First-principles data

Formula & Symmetry & Method & Atomic volume [Å3/atom] \\
\hline
Ti$_4$NbC$_4$ & I4/m & r2SCAN meta-GGA & 11.5 \\